First-principles data

formula; space group; method; result
RbLiSe; P4/nmm; r2SCAN+rVV10 and r2SCAN; "dimensionless Fröhlich coupling strength for electrons 1.68; E_b (electron polaron) 44 meV; polaronic electron mass 0.39 m_0; hole Fröhlich coupling constant 3.69; hole polaron stabilization energy 98 meV; h⁺ polaron eff. mass 3.5 m_0"
CdUO4; R-3m; r²SCAN; "dimensionless Fröhlich coupling strength for electrons 3.62; E_b (electron polaron) 251 meV; hole Fröhlich coupling constant 2.16; hole polaron stabilization energy 146 meV; h⁺ polaron eff. mass 2.6 m_0; effective longitudinal optical phonon frequency 65 meV"
GeTe; Pnma; r2SCAN+rVV10 and r2SCAN; "dimensionless Fröhlich coupling strength for electrons 0.199; E_b (electron polaron) 4.1 meV; polaronic electron mass 0.23 m_0; hole Fröhlich coupling constant 0.180; hole polaron stabilization energy 3.6 meV; h⁺ polaron eff. mass 0.24 m_0"
Ba2SrB6O12; R-3c; r²SCAN; "dimensionless Fröhlich coupling strength for electrons 3.20; E_b (electron polaron) 159 meV; polaronic electron mass 1.1 m_0; hole Fröhlich coupling constant 8.55; effective longitudinal optical phonon frequency 47 meV"
rock-salt LiBr; -; r²SCAN; "dimensionless Fröhlich coupling strength for electrons 2.63; E_b (electron polaron) 113 meV; polaronic electron mass 0.62 m_0; effective longitudinal optical phonon frequency 41 meV"
BaO2; C2/c; r²SCAN; "dimensionless Fröhlich coupling strength for electrons 3.56; E_b (electron polaron) 153 meV; polaronic electron mass 1.8 m_0; hole Fröhlich coupling constant 7.62; effective longitudinal optical phonon frequency 41 meV"
Zn2NF; Pna2_1; r²SCAN; "dimensionless Fröhlich coupling strength for electrons 2.00; E_b (electron polaron) 75 meV; polaronic electron mass 0.54 m_0; hole Fröhlich coupling constant 8.17; effective longitudinal optical phonon frequency 36 meV"
Ca4BiPO; I4mm; r²SCAN; "dimensionless Fröhlich coupling strength for electrons 0.989; E_b (electron polaron) 33 meV; polaronic electron mass 0.35 m_0; hole Fröhlich coupling constant 1.26; hole polaron stabilization energy 42 meV; h⁺ polaron eff. mass 0.61 m_0"
Ba2HfSe4; I4/mmm; r2SCAN+rVV10 and r2SCAN; "dimensionless Fröhlich coupling strength for electrons 1.60; E_b (electron polaron) 35 meV; polaronic electron mass 0.40 m_0; hole Fröhlich coupling constant 2.78; hole polaron stabilization energy 62 meV; h⁺ polaron eff. mass 1.7 m_0"
Ca4N2S; Cmcm; r²SCAN; "dimensionless Fröhlich coupling strength for electrons 1.49; E_b (electron polaron) 74 meV; polaronic electron mass 0.63 m_0; hole Fröhlich coupling constant 2.81; hole polaron stabilization energy 141 meV; h⁺ polaron eff. mass 3.2 m_0"
antifluorite K2Te; -; r2SCAN+rVV10 and r2SCAN; "dimensionless Fröhlich coupling strength for electrons 1.89; E_b (electron polaron) 35 meV; polaronic electron mass 0.44 m_0; effective longitudinal optical phonon frequency 18 meV"
SrSi6N8; Imm2; r²SCAN; "dimensionless Fröhlich coupling strength for electrons 3.76; E_b (electron polaron) 212 meV; hole Fröhlich coupling constant 3.73; hole polaron stabilization energy 210 meV; h⁺ polaron eff. mass 4.8 m_0; effective longitudinal optical phonon frequency 53 meV"
NaClO2·3H2O; P-1; r2SCAN+rVV10 and r2SCAN; "dimensionless Fröhlich coupling strength for electrons 6.32; hole Fröhlich coupling constant 8.75; effective longitudinal optical phonon frequency 55 meV"
Li2(BH4)(NH2); R-3; r²SCAN; "dimensionless Fröhlich coupling strength for electrons 3.15; E_b (electron polaron) 195 meV; polaronic electron mass 1.6 m_0; effective longitudinal optical phonon frequency 59 meV"
CsGaH4; Pnma; r²SCAN; "dimensionless Fröhlich coupling strength for electrons 4.42; E_b (electron polaron) 143 meV; polaronic electron mass 2.2 m_0; hole Fröhlich coupling constant 9.08; effective longitudinal optical phonon frequency 30 meV"
rhombohedral BiAlO3; R3c; r²SCAN; "dimensionless Fröhlich coupling strength for electrons 1.55; E_b (electron polaron) 97 meV; polaronic electron mass 0.51 m_0; hole Fröhlich coupling constant 3.82; hole polaron stabilization energy 248 meV; h⁺ polaron eff. mass 5.7 m_0"